DFT results

Mg4RhPt2 (R-3m); r²SCAN; calculated band gap 0.0 eV
BaCuGaSi2 (I-4m2, no. 119); HSE; calculated band gap 0.0 eV
Si2Al (P4/mmm), on the lattice of Ga2Al; r²SCAN; calculated band gap 0.0 eV
monoclinic Y2WO6; r²SCAN; calculated band gap 3.8 eV
CeIrI (P-3m1, no. 164); r2SCAN+rVV10; calculated band gap 0.0 eV
CsSm(CO3)2 (C2/c); r²SCAN (remark: 4f levels left out); calculated band gap 4.8 eV
BaCaS2 (R-3m, no. 166); DFT-LDA; calculated band gap 1.7 eV
CuS2 (Pnnm, no. 58); HSE; calculated band gap 0.0 eV [experiment: CuS2 (pyrite, Pa-3): band gap = 0 eV (a metal, no gap)]